Computed values

Tl4O3 [P21/m], holes by r²SCAN+SOC (remark: The undoped crystal's own electrons and holes change the coefficient by 10 μV/K or more up to 10¹⁸ per cm³ at 900 K, and the second set's often at heavier doping and lower temperature too. Those values hang on the gap, and on giving electrons and holes the same relaxation time. r2SCAN usually makes a gap too narrow. HSE06 gives these bands a gap of 1.19 eV) => maximum S²σ/τ at 300 K 8.8 ×10¹⁰ W/(m K² s), maximum S²σ/τ at 600 K 22 ×10¹⁰ W/(m K² s)
antiperovskite Sc3AlC [Pm-3m], holes by HSE06+SOC => maximum S²σ/τ at 300 K 4.2 ×10¹⁰ W/(m K² s), maximum S²σ/τ at 600 K 15 ×10¹⁰ W/(m K² s), maximum S²σ/τ at 900 K 24 ×10¹⁰ W/(m K² s)
LaBiO2Te [I4mm], electrons by HSE06+SOC => maximum power factor divided by relaxation time at 300 K with a Seebeck coefficient magnitude of at least 100 μV/K 2.6 ×10¹⁰ W/(m K² s)
NbAs [I41md], holes by HSE06+SOC => maximum S²σ/τ at 300 K 15 ×10¹⁰ W/(m K² s), maximum S²σ/τ at 600 K 31 ×10¹⁰ W/(m K² s), maximum S²σ/τ at 900 K 43 ×10¹⁰ W/(m K² s)
TiSn3O8 [Immm], electrons by r²SCAN+SOC => maximum power factor divided by relaxation time at 300 K with a Seebeck coefficient magnitude of at least 100 μV/K 8.6 ×10¹⁰ W/(m K² s)
AgCuZnSnTe4 [I-4], holes by HSE06+SOC => maximum S²σ/τ at 300 K 4.8 ×10¹⁰ W/(m K² s), maximum S²σ/τ at 600 K 15 ×10¹⁰ W/(m K² s), maximum S²σ/τ at 900 K 32 ×10¹⁰ W/(m K² s)
antifluorite Mg2Si, holes by r²SCAN+SOC (remark: The undoped crystal's own electrons and holes change the coefficient by 10 μV/K or more up to 10¹⁹ per cm³ at 600 K and up to 10¹⁹ at 900 K, and the second set's often at heavier doping and lower temperature too. Those values, of which some even have their sign reversed, hang on the gap, and on giving electrons and holes the same relaxation time. r2SCAN usually makes a gap too narrow. HSE06 gives these bands a gap of 0.55 eV) => maximum S²σ/τ at 300 K 23 ×10¹⁰ W/(m K² s), maximum S²σ/τ at 600 K 58 ×10¹⁰ W/(m K² s), maximum S²σ/τ at 900 K 100 ×10¹⁰ W/(m K² s)
NbVO5 [P4/nmm], electrons by r²SCAN+SOC => maximum S²σ/τ at 300 K 12 ×10¹⁰ W/(m K² s), maximum S²σ/τ at 600 K 27 ×10¹⁰ W/(m K² s), maximum S²σ/τ at 900 K 40 ×10¹⁰ W/(m K² s)
ordered CdTe0.5S0.5 [P-4m2], electrons by HSE06+SOC => maximum S²σ/τ at 300 K 1.4 ×10¹⁰ W/(m K² s), maximum S²σ/τ at 600 K 3.9 ×10¹⁰ W/(m K² s), maximum S²σ/τ at 900 K 7.0 ×10¹⁰ W/(m K² s)
Sr5Ge2N6 [C2/c], holes by r²SCAN+SOC => maximum S²σ/τ at 300 K 6.8 ×10¹⁰ W/(m K² s)
ZrSnO4 [Cmmm], holes by r²SCAN+SOC => maximum S²σ/τ at 300 K 5.4 ×10¹⁰ W/(m K² s), maximum S²σ/τ at 600 K 15 ×10¹⁰ W/(m K² s), maximum S²σ/τ at 900 K 28 ×10¹⁰ W/(m K² s)
Pd2As [Cmc21], electrons by HSE06+SOC => maximum S²σ/τ at 300 K 0.61 ×10¹⁰ W/(m K² s), maximum S²σ/τ at 600 K 0.40 ×10¹⁰ W/(m K² s), maximum S²σ/τ at 900 K 0.16 ×10¹⁰ W/(m K² s)
Cu4SiP8 [I41/a], electrons by HSE06+SOC => maximum S²σ/τ at 300 K 25 ×10¹⁰ W/(m K² s), maximum S²σ/τ at 600 K 52 ×10¹⁰ W/(m K² s), maximum S²σ/τ at 900 K 65 ×10¹⁰ W/(m K² s)
Na3As [P63/mmc], electrons by HSE06+SOC => maximum S²σ/τ at 300 K 1.2 ×10¹⁰ W/(m K² s), maximum S²σ/τ at 600 K 3.2 ×10¹⁰ W/(m K² s), maximum S²σ/τ at 900 K 5.9 ×10¹⁰ W/(m K² s)
BaGeN2 [Cmce], holes by HSE06+SOC => maximum S²σ/τ at 300 K 8.4 ×10¹⁰ W/(m K² s), maximum S²σ/τ at 600 K 32 ×10¹⁰ W/(m K² s), maximum S²σ/τ at 900 K 51 ×10¹⁰ W/(m K² s)
TeS [P1], electrons by HSE06+SOC => maximum power factor divided by relaxation time at 300 K with a Seebeck coefficient magnitude of at least 100 μV/K 3.2 ×10¹⁰ W/(m K² s)